NbAlCa2O6 (space group I4/m)
functional: r2SCAN shifted to the HSE06 gap
refractive index at 589 nm (E ⊥ c): 2.08
real part of the refractive index for E ∥ c at 589 nm: 2.10

Ba2MgAs2 (space group Cmc21), Mg on Ba's site, site 4a at 0 0.04 0, in the growth that favours it most
functional: r2SCAN+rVV10 with HSE06 band edges
midgap formation energy: 0.93 eV

15R-ZnS (space group R3m)
functional: r2SCAN
energy separation between the two highest valence bands: 0.00 eV

LaNiO2(O2) (space group P-1)
functional: r2SCAN+U
elastic shear modulus: 45 GPa
E: 119 GPa

V2TaCeO6 (space group R3)
functional: r2SCAN+U
Ce-site μ_spin magnitude (incl. SOC): 0.93 Bohr magnetons
V-site μ_spin magnitude (incl. SOC): 2.13 Bohr magnetons
net spin moment μS from a spin-orbit calculation: 0.99 μB per formula unit

Ce4N2Te2Se (space group C2/m)
functional: r2SCAN+rVV10
number of electrons in occupied 5d states per Ce atom: 1.6
centroid of the occupied Ce 5d PDOS (EF = 0): -3.43 eV
number of electrons in occupied 4f states per Ce atom: 1.2
centroid of the occupied Ce 4f PDOS (EF = 0): -0.57 eV
number of electrons in occupied 2p states per N atom: 3.8
centroid of the occupied N 2p PDOS (EF = 0): -3.00 eV

CuSbS3 (space group R-3)
functional: HSE06 with spin–orbit coupling
S_undoped(600 K): -348 μV/K
S_undoped(900 K): -144 μV/K

Mn3B4 (space group Immm)
functional: r2SCAN
stabilisation energy of non-collinear magnetic order with respect to the lowest-energy collinear order: 0.0 meV per magnetic atom
frozen-geometry noncollinear (NCL) energy gain: 0.0 meV per magnetic atom
noncoplanar stabilization energy relative to the most stable coplanar or collinear spin configuration: 0.0 meV per magnetic atom
stabilisation energy of the lowest-energy order found (collinear or non-collinear) with respect to the candidate's own magnetic order: 0.0 meV per magnetic atom
net moment per magnetic atom from an unconstrained noncollinear calculation: 2.35 Bohr magnetons
magnetisation with non-collinear order allowed: 1.44 T

NiLa2Te6 (space group Amm2)
functional: r2SCAN, from the Fermi surface
average plasma frequency: 4.09 eV

LaNiRhSn2 (space group P4/nmm)
functional: PET-OMat-S (machine-learned potential)
C44: 39.22 GPa
ν (Hill average): 0.338
aggregate compressional wave velocity VP: 4.156 km s⁻¹
polycrystalline transverse sound velocity: 2.057 km s⁻¹
θD from the mean sound velocity: 248.3 K

Li2CdSnTe4 (space group Pmn21)
functional: G₀W₀@r2SCAN (with r2SCAN's spin-orbit coupling added)
computed lowest direct G₀W₀ quasiparticle gap including SOC: 1.95 eV
computed difference between the direct and fundamental band gaps (G0W0+SOC): 0.00 eV

ZnNi5B2 (space group Immm)
functional: r2SCAN
bulk modulus: 199 GPa

Ag2GeTe2Se (space group Cmc2_1)
functional: HSE06
computed bandgap: 0.59 eV

Cu2La2SrO6 (space group I4/mmm)
functional: HSE06
largest sphere-integrated Cu moment magnitude: 0.67 Bohr magnetons

Pt5Zn2Ge (space group Pbam)
functional: r2SCAN
remark: metallic, and in good metals electrons carry most of the heat
B/G ratio: 3.05
vl: 4.27 km s⁻¹
speed of sound (transverse waves): 2.04 km s⁻¹
mean sound speed: 2.29 km s⁻¹
Debye temperature: 279 K
minimum phonon thermal conductivity: 0.78 W/m·K

MnFeN2 (space group P-4m2), double counting: fixed, bands: r2scan, kelvin: 600
functional: r2SCAN+DMFT at 600 K with a fixed double counting
magnetic-ion character at the poorer band edge in DMFT, set to 0 if gapless or if a wide band determines the gap: 0.00 %